When B15 Na1 (space group I2₁2₁2₁) is calculated with HSE, the calculated energy gap is 2.12 eV.
When Cu1 Pa1 S4 Sr1 (space group P2₁/m) is calculated with HSE, the calculated energy gap is 1.31 eV.
We ran HSE on In1 K4 O3 (space group P-1) and found that its calculated energy gap is 2.64 eV.
When CuSbO3F (space group P-1) is calculated with HSE, the calculated energy gap is 2.74 eV.
When Ba2 O18 Te3 V4 (space group C2/c) (geometry optimized with r2SCAN) is calculated with HLE17, the calculated energy gap is 2.98 eV.
When Ag1 Bi1 Ni6 (space group P4/mmm) is calculated with PBEsol+DMFT, the calculated energy gap is 0.00 eV.
We ran HSE on Ag1 Au1 Ca1 Sn1 (space group F-43m) and found that its calculated energy gap is 0.00 eV.
When Ca1 Mg2 (space group Fd-3m) is calculated with r²SCAN, the calculated energy gap is 0.00 eV.